formula & space group & system & theory & remark & result & measured \\
\hline
MgSc$_2$Ta$_3$N$_6$ & C2/m & - & r²SCAN & - & resistivity times mean free path along worst axis 28.1 ×10⁻¹⁶ Ω m² & - \\
CeSCl & Pbca & - & HSE06 & - & calculated least direct gap 3.10 eV & - \\
InSiTe & R-3m & Br atom occupying a Te lattice site (BrTe) & r2SCAN+rVV10 with HSE06 band edges & further charges may be stable & transition level above valence band (+1/-1) 0.79 eV; transition level below conduction band (+1/-1) 0.11 eV & - \\
Na2Er2B2TeO10 & P21/c & - & r²SCAN & - & rms displacement at 298 K (B, a) 0.069 Å; rms displacement at 298 K (B, b) 0.078 Å; rms displacement at 298 K (B, c) 0.079 Å; rms displacement at 298 K (Te, a) 0.066 Å; rms displacement at 298 K (Te, b) 0.056 Å; rms displacement at 298 K (Te, c) 0.056 Å & - \\
delafossite CuGaO2 & R-3m & - & RPBE & - & highest phonon at Γ with LO-TO splitting 683 cm⁻¹ & - \\
LiNbO3-type MgTiO3 & R3c & - & PBEsol & - & shear modulus 84 GPa; Young's modulus 216 GPa & - \\
Rb$_3$La$_2$CeS$_6$ & C2/m & - & r2SCAN+rVV10 & - & energy of formation -2.17 eV/atom & - \\
TiBiS2 & P-6m2 & - & PBEsol & - & lowest optical phonon at the zone centre (negative if imaginary) 39.83 cm⁻¹ & - \\
YPt$_3$O$_6$ & Cmmm & - & r²SCAN & - & wavelength (dip in reflectance) 510 nm; reflectance (dip in reflectance) 26 % & - \\
RbPu2Cl7 & Cmmm & - & r2SCAN+rVV10 shifted to the HSE06 gap & - & refractive index at 589 nm (along a) 1.71; refractive index at 589 nm (along b) 1.73; refractive index at 589 nm (along c) 1.70 & RbPu2Cl7 (phase not stated): refractive index = 1.8 (at 589 nm) \\
Y$_3$BiO$_7$ & P-1 & Mg atom occupying an Y lattice site (MgY), site 2i at 0.46 0.99 0.25 & r2SCAN with HSE06 band edges & - & zero phonon line (electron capture at charge 0) 2.03 eV; relaxation energy (electron capture at charge 0) 1.09 eV; mean phonon energy (electron capture at charge 0) 51 meV; lower bound on the Huang Rhys factor (electron capture at charge 0) 21.5; classical barrier to nonradiative capture (electron capture at charge 0) 0.20 eV; emission peak if radiative (electron capture at charge 0) 0.94 eV & - \\
RbTlHg$_2$Cl$_6$ & C2/c & - & r2SCAN+rVV10 & - & energy above hull 57 meV/atom; cohesive energy 2.44 eV/atom; density 5.11 g/cm³; formation energy with spin-orbit coupling -1.170 eV/atom & - \\
Ba$_2$NiTe$_3$O$_{12}$ & R-3m & - & r2SCAN+U & - & net moment 0.00 μB/atom & - \\
Ni$_3$Sn$_2$Sb & Cmcm & - & r²SCAN & - & bulk modulus 128 GPa & - \\
BaLa$_5$Se$_6$ & C2/m & - & r2SCAN+rVV10 & - & absorption of a small sphere in water (400 to 700 nm) 24 μm²/μm³; absorption of a small sphere in water (700 to 1350 nm) 28 μm²/μm³ & - \\
MgZnSe2 & P-4m2 & - & PBEsol0 & doubtful: it includes the strain energy of another functional's geometry & energy of mixing from ZnSe and MgSe in the F-43m structure 14.33 meV/atom & - \\
GeNb$_3$(PO$_4$)$_6$ & R3 & - & r²SCAN & - & bulk over shear modulus 1.48; longitudinal sound speed 6.07 km/s; transverse sound speed 3.62 km/s; mean sound speed 4.01 km/s; Debye temperature 498 K; minimum lattice thermal conductivity 1.3 W/(m K) & - \\
Sr2NiSbO6 & C2/m & 121Sb Mössbauer spectrum & r²SCAN & - & isomer shift against InSb (Sb) 8.00 mm/s; quadrupole coupling (Sb) 4.24 mm/s; field gradient Vzz (Sb) -9.67 ×10²¹ V/m²; field gradient's asymmetry (Sb) 0.08 & - \\
Y$_5$ScN$_6$ & C2/m & - & r²SCAN & - & density 5.62 g/cm³; energy above competing phases 35 meV/atom; cohesive energy 6.41 eV/atom & - \\
Sc$_4$Au$_2$In$_5$ & P2/m & - & r²SCAN & - & resistivity times mean free path along worst axis 32.7 ×10⁻¹⁶ Ω m² & - \\
Ag2MnFe2(PO4)3 & C2/c & - & r2SCAN+U & - & energy of formation -2.02 eV/atom & - \\
NaInSnS4 & I-4 & Sn on In's site & HSE06 & - & transition level above valence band (+1/-1) 2.39 eV; transition level below conduction band (+1/-1) 0.79 eV & - \\
HfFeRhAl & F-43m & - & r²SCAN & - & lattice constant a 6.114 Å; density 10.59 g/cm³; mean distance to the nearest neighbour 2.647 Å & - \\
Cu$_3$AlTe$_4$ & I-42m & - & r2SCAN+rVV10 & - & volume 25.8 Å³/atom & - \\